| compound | system | functional | defect formation energy E^f for a mid-gap Fermi level [eV] |
|---|---|---|---|
| α-zinc pyrovanadate | N dopant on an O site, site 8f at 0.22 0.27 0.36, in the growth that favours it most | r²SCAN with HSE06 band edges | 3.44 |